1. Ba2CuGaS4 (#11): r2SCAN vibrational entropy (50 K) 41.6 J/(mol K), vibrational entropy (100 K) 112.0 J/(mol K), vibrational entropy (200 K) 218.4 J/(mol K), vibrational entropy (298 K) 291.2 J/(mol K), vibrational entropy (600 K) 425.6 J/(mol K), vibrational entropy (1000 K) 526.4 J/(mol K)